{"compound": "AlPd9V2", "space_group": "P4/mmm, No. 123", "method": "r2SCAN meta-GGA", "field gradient Vzz (V) [×10²¹ V/m²]": -1.92, "field gradient's asymmetry (V)": 0.00, "quadrupole coupling size (V) [MHz]": 2.41, "highest NQR line (V) [MHz]": 0.517, "field gradient Vzz (Al) [×10²¹ V/m²]": 0.10, "field gradient's asymmetry (Al)": 0.00}
{"compound": "InScGe", "space_group": "Cmcm, No. 63", "method": "r2SCAN meta-GGA", "field gradient Vzz (Sc) [×10²¹ V/m²]": 1.29, "field gradient's asymmetry (Sc)": 0.55, "quadrupole coupling size (Sc) [MHz]": 6.88, "highest NQR line (Sc) [MHz]": 1.43, "field gradient Vzz (In) [×10²¹ V/m²]": -9.78, "field gradient's asymmetry (In)": 0.65}
{"compound": "CuCeRb2F8", "space_group": "P-1, No. 2", "method": "r2SCAN+U", "field gradient Vzz (Rb) [×10²¹ V/m²]": 2.20, "field gradient's asymmetry (Rb)": 0.53, "quadrupole coupling size (Rb) [MHz]": 7.11, "highest NQR line (Rb) [MHz]": 3.71, "field gradient Vzz (Cu) [×10²¹ V/m²]": -14.9, "field gradient's asymmetry (Cu)": 0.11}
{"compound": "In2Au4ScLa", "space_group": "R-3m, No. 166", "method": "r2SCAN meta-GGA", "field gradient Vzz (Sc) [×10²¹ V/m²]": 0.57, "field gradient's asymmetry (Sc)": 0.00, "quadrupole coupling size (Sc) [MHz]": 3.04, "highest NQR line (Sc) [MHz]": 0.652, "field gradient Vzz (In) [×10²¹ V/m²]": 0.68}
{"compound": "Hg2SeAt", "space_group": "C2, No. 5", "method": "r2SCAN+rVV10", "field gradient Vzz (Se) [×10²¹ V/m²]": -15.2, "field gradient's asymmetry (Se)": 0.82, "field gradient Vzz (At) [×10²¹ V/m²]": 95.9, "field gradient's asymmetry (At)": 0.26}
{"compound": "Au5Pd6Ti", "space_group": "Cmmm, No. 65", "method": "r2SCAN meta-GGA", "field gradient Vzz (Ti) [×10²¹ V/m²]": 0.63, "field gradient's asymmetry (Ti)": 0.07, "quadrupole coupling size (Ti) [MHz]": 3.78, "highest NQR line (Ti) [MHz]": 0.809}
{"compound": "PtCo2Rb2S4", "space_group": "Fmmm, No. 69", "method": "r2SCAN meta-GGA", "field gradient Vzz (Rb) [×10²¹ V/m²]": -3.02, "field gradient's asymmetry (Rb)": 0.06, "quadrupole coupling size (Rb) [MHz]": 9.76, "highest NQR line (Rb) [MHz]": 4.88, "field gradient Vzz (Co) [×10²¹ V/m²]": 11.3, "field gradient's asymmetry (Co)": 0.42}
{"compound": "Ho-123 (Cu3HoBa2O7)", "method": "r2SCAN meta-GGA", "field gradient Vzz (Ba) [×10²¹ V/m²]": 10.7, "field gradient's asymmetry (Ba)": 0.94, "quadrupole coupling size (Ba) [MHz]": 61.0, "highest NQR line (Ba) [MHz]": 34.7}
{"compound": "Au6AgPd", "space_group": "Amm2, No. 38", "method": "r2SCAN meta-GGA", "field gradient Vzz (Pd) [×10²¹ V/m²]": 0.53, "field gradient's asymmetry (Pd)": 0.06, "quadrupole coupling size (Pd) [MHz]": 8.45, "highest NQR line (Pd) [MHz]": 2.53}
{"compound": "Ru3Nb3Ge2Si", "space_group": "P31m, No. 157", "method": "r2SCAN meta-GGA", "field gradient Vzz (Si) [×10²¹ V/m²]": -2.51, "field gradient's asymmetry (Si)": 0.00}
{"compound": "ZnMg2Si", "space_group": "Amm2, No. 38", "method": "r2SCAN meta-GGA", "field gradient Vzz (Zn) [×10²¹ V/m²]": 5.86, "field gradient's asymmetry (Zn)": 0.29, "quadrupole coupling size (Zn) [MHz]": 17.3, "highest NQR line (Zn) [MHz]": 5.10, "field gradient Vzz (Si) [×10²¹ V/m²]": -1.95, "field gradient's asymmetry (Si)": 0.52}
{"compound": "WCaO4", "space_group": "P2_1/c, No. 14", "method": "r2SCAN meta-GGA", "field gradient Vzz (Ca) [×10²¹ V/m²]": 5.78, "field gradient's asymmetry (Ca)": 0.59, "quadrupole coupling size (Ca) [MHz]": 5.70, "highest NQR line (Ca) [MHz]": 1.18, "field gradient Vzz (W) [×10²¹ V/m²]": -56.8, "field gradient's asymmetry (W)": 0.28}
{"compound": "C16H18O2S", "space_group": "P21", "method": "r2SCAN+rVV10", "field gradient Vzz (S) [×10²¹ V/m²]": -26.2, "field gradient's asymmetry (S)": 0.62, "quadrupole coupling size (S) [MHz]": 43.9, "highest NQR line (S) [MHz]": 23.3}
{"compound": "AlRu3Zr2", "space_group": "P4/mmm, No. 123", "method": "r2SCAN meta-GGA", "field gradient Vzz (Zr) [×10²¹ V/m²]": 0.20, "field gradient's asymmetry (Zr)": 0.00, "quadrupole coupling size (Zr) [MHz]": 0.852, "highest NQR line (Zr) [MHz]": 0.255, "field gradient Vzz (Al) [×10²¹ V/m²]": -1.19, "field gradient's asymmetry (Al)": 0.00}
{"compound": "Ti2Gd3NaSb2O14", "space_group": "C2/m, No. 12", "method": "r2SCAN meta-GGA", "field gradient Vzz (Na) [×10²¹ V/m²]": -1.64, "field gradient's asymmetry (Na)": 0.16, "quadrupole coupling size (Na) [MHz]": 4.13, "highest NQR line (Na) [MHz]": 2.07, "field gradient Vzz (Sb) [×10²¹ V/m²]": -7.22, "field gradient's asymmetry (Sb)": 0.81}
{"compound": "C12H32Au2Cl8N2O6", "space_group": "P-1, No. 2", "method": "r2SCAN+rVV10", "field gradient Vzz (N) [×10²¹ V/m²]": -2.43, "field gradient's asymmetry (N)": 0.76, "quadrupole coupling size (N) [MHz]": 1.20, "highest NQR line (N) [MHz]": 1.13}
{"compound": "BaAlCl5", "space_group": "C2/c", "method": "r2SCAN+rVV10", "field gradient Vzz (Ba) [×10²¹ V/m²]": -17.0, "field gradient's asymmetry (Ba)": 0.32, "quadrupole coupling size (Ba) [MHz]": 97.2, "highest NQR line (Ba) [MHz]": 49.4, "field gradient Vzz (Al) [×10²¹ V/m²]": -0.24, "field gradient's asymmetry (Al)": 0.38}
{"compound": "ZrRhAs", "space_group": "Pnma", "method": "r2SCAN meta-GGA", "field gradient Vzz (Zr) [×10²¹ V/m²]": -4.11, "field gradient's asymmetry (Zr)": 0.01, "quadrupole coupling size (Zr) [MHz]": 17.5, "highest NQR line (Zr) [MHz]": 5.25, "field gradient Vzz (Rh) [×10²¹ V/m²]": 1.12, "field gradient's asymmetry (Rh)": 0.40}
{"compound": "NbInS2", "space_group": "P6_3/mmc, No. 194", "method": "r2SCAN meta-GGA", "field gradient Vzz (In) [×10²¹ V/m²]": 8.23, "field gradient's asymmetry (In)": 0.00, "quadrupole coupling size (In) [MHz]": 154, "highest NQR line (In) [MHz]": 25.6, "field gradient Vzz (Nb) [×10²¹ V/m²]": -3.51, "field gradient's asymmetry (Nb)": 0.00}
{"compound": "K2Pb(OH)6", "space_group": "R-3", "method": "r2SCAN meta-GGA", "field gradient Vzz (O) [×10²¹ V/m²]": -10.7, "field gradient's asymmetry (O)": 0.85, "quadrupole coupling size (O) [MHz]": 6.62, "highest NQR line (O) [MHz]": 1.80, "field gradient Vzz (H) [×10²¹ V/m²]": 3.56, "field gradient's asymmetry (H)": 0.05}
{"compound": "Zn9Mg2Y", "space_group": "R-3m, No. 166", "method": "r2SCAN meta-GGA", "field gradient Vzz (Y) [×10²¹ V/m²]": 1.88, "field gradient's asymmetry (Y)": 0.00, "field gradient Vzz (Mg) [×10²¹ V/m²]": -0.15, "field gradient's asymmetry (Mg)": 0.00, "quadrupole coupling size (Mg) [MHz]": 0.733, "highest NQR line (Mg) [MHz]": 0.220}
{"compound": "VBe2CsCl8", "space_group": "R-3, No. 148", "method": "r2SCAN+U+rVV10", "field gradient Vzz (Cs) [×10²¹ V/m²]": 8.12, "field gradient's asymmetry (Cs)": 0.00, "quadrupole coupling size (Cs) [MHz]": 0.674, "highest NQR line (Cs) [MHz]": 0.144, "field gradient Vzz (Be) [×10²¹ V/m²]": -0.33, "field gradient's asymmetry (Be)": 0.00}
{"compound": "CsBr3", "space_group": "Pnma, No. 62", "method": "r2SCAN+rVV10", "field gradient Vzz (Cs) [×10²¹ V/m²]": 2.49, "field gradient's asymmetry (Cs)": 0.88, "quadrupole coupling size (Cs) [MHz]": 0.206, "highest NQR line (Cs) [MHz]": 0.041}
{"compound": "MnTiSc2Si2", "space_group": "P-4m2, No. 115", "method": "r2SCAN meta-GGA", "field gradient Vzz (Si) [×10²¹ V/m²]": 1.23, "field gradient's asymmetry (Si)": 1}